## LiScS2 [R-3m]
GGA-PBEsol results
static k value: 19.5

## demicheleite-(I) (BiSI) [Pnma, orthorhombic]
r2SCAN+rVV10 results
static k value: 33.3

## Na5AuSe12 [P21, monoclinic]
r2SCAN+rVV10 results
static k value: 10.7

## rorisite (CaFCl) [P4/nmm], +3.6% biaxial strain in the (100) plane
GGA-PBE results
static k value: 14.5